First-principles data

Ca5Ga2 (space group Ibam) by r2SCAN → average atomic basin volume of calcium from Bader analysis 18.3 Å³, average atomic basin volume of gallium from Bader analysis 59.8 Å³
RbNaCa2Nb4O13 (space group P4/mmm) by r2SCAN → average atomic basin volume of rubidium from Bader analysis 28.3 Å³, average atomic basin volume of sodium from Bader analysis 8.9 Å³, average atomic basin volume of calcium from Bader analysis 12.4 Å³, average atomic basin volume of niobium from Bader analysis 9.0 Å³, average atomic basin volume of oxygen from Bader analysis 14.9 Å³
LiBiMgF6 (space group P-31c) by r2SCAN → average atomic basin volume of lithium from Bader analysis 2.9 Å³, average atomic basin volume of bismuth from Bader analysis 17.3 Å³, average atomic basin volume of magnesium from Bader analysis 4.4 Å³, average atomic basin volume of fluorine from Bader analysis 14.8 Å³
sodalite-type Li4Ga3Si3O12Cl by r2SCAN → average atomic basin volume of lithium from Bader analysis 3.5 Å³, average atomic basin volume of gallium from Bader analysis 8.7 Å³, average atomic basin volume of silicon from Bader analysis 2.8 Å³, average atomic basin volume of oxygen from Bader analysis 17.7 Å³, average atomic basin volume of chlorine from Bader analysis 43.8 Å³
Sr2Ca2Ag (space group I4_1/amd) by r2SCAN → average atomic basin volume of strontium from Bader analysis 30.8 Å³, average atomic basin volume of calcium from Bader analysis 42.7 Å³, average atomic basin volume of silver from Bader analysis 60.7 Å³
Au2AgGa (space group P21/c) by r2SCAN → average atomic basin volume of gold from Bader analysis 20.0 Å³, average atomic basin volume of silver from Bader analysis 15.9 Å³, average atomic basin volume of gallium from Bader analysis 13.4 Å³
V2Ru5Ir (space group Amm2) by r2SCAN → average atomic basin volume of vanadium from Bader analysis 8.9 Å³, average atomic basin volume of ruthenium from Bader analysis 14.7 Å³, average atomic basin volume of iridium from Bader analysis 16.9 Å³
VWP4 (space group Cm) by r2SCAN → average atomic basin volume of vanadium from Bader analysis 8.8 Å³, average atomic basin volume of tungsten from Bader analysis 13.0 Å³, average atomic basin volume of phosphorus from Bader analysis 15.9 Å³
TlAsI4 (space group C2/c) by r2SCAN+rVV10 → average atomic basin volume of thallium from Bader analysis 34.1 Å³, average atomic basin volume of arsenic from Bader analysis 18.6 Å³, average atomic basin volume of iodine from Bader analysis 46.0 Å³
La5Co2Cu5 (space group C2/m) by r2SCAN → average atomic basin volume of lanthanum from Bader analysis 24.3 Å³, average atomic basin volume of cobalt from Bader analysis 18.5 Å³, average atomic basin volume of copper from Bader analysis 22.1 Å³
α-MnAs by r2SCAN → average atomic basin volume of manganese from Bader analysis 11.6 Å³, average atomic basin volume of arsenic from Bader analysis 23.2 Å³
C7H13IO5 (space group C2) by r2SCAN+rVV10 → average atomic basin volume of carbon from Bader analysis 7.7 Å³, average atomic basin volume of hydrogen from Bader analysis 4.6 Å³, average atomic basin volume of oxygen from Bader analysis 15.6 Å³, average atomic basin volume of iodine from Bader analysis 45.5 Å³
La3Cu2Au4 (space group C2/m) by r2SCAN → average atomic basin volume of lanthanum from Bader analysis 21.9 Å³, average atomic basin volume of copper from Bader analysis 17.7 Å³, average atomic basin volume of gold from Bader analysis 26.9 Å³
CrAl3 (space group C2/m) by r2SCAN → average atomic basin volume of chromium from Bader analysis 15.7 Å³, average atomic basin volume of aluminum from Bader analysis 14.5 Å³
chalcopyrite AgAlS2 (space group I-42d) by r2SCAN → average atomic basin volume of silver from Bader analysis 21.6 Å³, average atomic basin volume of aluminum from Bader analysis 5.2 Å³, average atomic basin volume of sulfur from Bader analysis 29.0 Å³
FrK3I4 (space group P2/c) by r2SCAN+rVV10 → average atomic basin volume of francium from Bader analysis 45.5 Å³, average atomic basin volume of potassium from Bader analysis 23.8 Å³, average atomic basin volume of iodine from Bader analysis 64.0 Å³
TlFeUSe3 (space group Cmcm) by r2SCAN+rVV10 → average atomic basin volume of thallium from Bader analysis 29.7 Å³, average atomic basin volume of iron from Bader analysis 13.9 Å³, average atomic basin volume of uranium from Bader analysis 20.7 Å³, average atomic basin volume of selenium from Bader analysis 30.9 Å³
kappa-Al2O3 by r2SCAN → average atomic basin volume of aluminum from Bader analysis 3.3 Å³, average atomic basin volume of oxygen from Bader analysis 12.8 Å³
ordered HgGaI0.5Br0.5 (space group Pmc2_1) by r2SCAN+rVV10 → average atomic basin volume of mercury from Bader analysis 32.2 Å³, average atomic basin volume of gallium from Bader analysis 20.9 Å³, average atomic basin volume of iodine from Bader analysis 40.0 Å³, average atomic basin volume of bromine from Bader analysis 35.0 Å³
BaSrRhO3 (space group C2/m) by r2SCAN → average atomic basin volume of barium from Bader analysis 23.1 Å³, average atomic basin volume of strontium from Bader analysis 16.3 Å³, average atomic basin volume of rhodium from Bader analysis 17.0 Å³, average atomic basin volume of oxygen from Bader analysis 13.5 Å³
Pt2AlSn (space group P2_1/m) by r2SCAN → average atomic basin volume of platinum from Bader analysis 24.0 Å³, average atomic basin volume of aluminum from Bader analysis 5.9 Å³, average atomic basin volume of tin from Bader analysis 18.2 Å³
ordered SrGa0.75Al0.25 (space group Pmm2) by r2SCAN → average atomic basin volume of strontium from Bader analysis 23.8 Å³, average atomic basin volume of gallium from Bader analysis 40.8 Å³, average atomic basin volume of aluminum from Bader analysis 37.0 Å³
C20H24N2O14Rb2 (space group P-1) by r2SCAN+rVV10 → average atomic basin volume of rubidium from Bader analysis 26.4 Å³, average atomic basin volume of carbon from Bader analysis 8.0 Å³, average atomic basin volume of oxygen from Bader analysis 18.2 Å³, average atomic basin volume of nitrogen from Bader analysis 10.7 Å³, average atomic basin volume of hydrogen from Bader analysis 3.8 Å³
Sr2Mg4Ga3Al (space group P-4m2) by r2SCAN → average atomic basin volume of strontium from Bader analysis 21.6 Å³, average atomic basin volume of magnesium from Bader analysis 9.1 Å³, average atomic basin volume of gallium from Bader analysis 43.2 Å³, average atomic basin volume of aluminum from Bader analysis 35.8 Å³
CeMgPN (space group R-3m) by r2SCAN → average atomic basin volume of cerium from Bader analysis 18.2 Å³, average atomic basin volume of magnesium from Bader analysis 6.1 Å³, average atomic basin volume of phosphorus from Bader analysis 34.4 Å³, average atomic basin volume of nitrogen from Bader analysis 15.3 Å³
CuC10N2H8Cl4 (space group P-1) by r2SCAN+rVV10 → average atomic basin volume of nitrogen from Bader analysis 12.0 Å³, average atomic basin volume of hydrogen from Bader analysis 5.8 Å³, average atomic basin volume of copper from Bader analysis 10.7 Å³, average atomic basin volume of carbon from Bader analysis 10.1 Å³, average atomic basin volume of chlorine from Bader analysis 30.1 Å³
Cu3Au-type La3In by r2SCAN → average atomic basin volume of lanthanum from Bader analysis 30.0 Å³, average atomic basin volume of indium from Bader analysis 41.0 Å³
Cr2B (space group C2/m) by r2SCAN → average atomic basin volume of chromium from Bader analysis 9.7 Å³, average atomic basin volume of boron from Bader analysis 8.6 Å³
YNi2Al (space group Pmma) by r2SCAN → average atomic basin volume of yttrium from Bader analysis 15.5 Å³, average atomic basin volume of nickel from Bader analysis 16.4 Å³, average atomic basin volume of aluminum from Bader analysis 16.8 Å³
Eu4Os6O19 (space group I23) by r2SCAN → average atomic basin volume of europium from Bader analysis 17.2 Å³, average atomic basin volume of osmium from Bader analysis 10.4 Å³, average atomic basin volume of oxygen from Bader analysis 12.6 Å³
C22H36N4O12 (space group P-1) by r2SCAN+rVV10 → average atomic basin volume of carbon from Bader analysis 8.4 Å³, average atomic basin volume of hydrogen from Bader analysis 5.0 Å³, average atomic basin volume of oxygen from Bader analysis 17.4 Å³, average atomic basin volume of nitrogen from Bader analysis 9.8 Å³
Hf3IrAl3Ge2 (space group P-62m) by r2SCAN → average atomic basin volume of hafnium from Bader analysis 15.0 Å³, average atomic basin volume of iridium from Bader analysis 33.3 Å³, average atomic basin volume of aluminum from Bader analysis 7.6 Å³, average atomic basin volume of germanium from Bader analysis 26.1 Å³